## Cu2AuGa [Pmmn], (010) surface, outermost layer a half layer of Cu, subsurface AuGa
r2SCAN meta-GGA results
work function: 4.58 eV

## Sc5Se2 [C2/c], (310) surface
r2SCAN meta-GGA results
work function: 3.12 eV

## InPb2Bi [I4/mmm], (100) surface
r2SCAN meta-GGA results
work function: 3.93 eV

## Cu6Zn6Al [Fmm2], (110) surface
r2SCAN meta-GGA results
work function: 4.42 eV

## Rh2PdSn [I4/mmm], (100) surface, film 8.1 angstroms in thickness
r2SCAN+rVV10 results
work function: 4.82 eV

## Ba4RhO6 [R-3c], (10-11) surface, outermost layer a half layer of Rh, subsurface 2 O
r2SCAN meta-GGA results
work function: 3.65 eV

## L21 MnPd2In, (110) surface, film 4.5 angstroms in thickness
AM05 results
work function: 4.24 eV

## ScHfCu [I4mm], (110) surface, film 4.4 angstroms in thickness
r2SCAN+SOC results
work function: 3.48 eV

## hR24-WB3, (10-11) surface
GGA-PBEsol results
work function: 5.99 eV

## CoIn8 [P-62m], (10-10) surface, film 6.7 angstroms in thickness
HSE06 hybrid DFT results
work function: 4.31 eV

## In5Bi [R32], (0001) surface, outermost layer a half layer of In, subsurface 3 In
r2SCAN meta-GGA results
work function: 3.95 eV

## ThRu2 [Fd-3m], (111) surface, ending in half a plane of Th over Ru
r2SCAN meta-GGA results
work function: 3.44 eV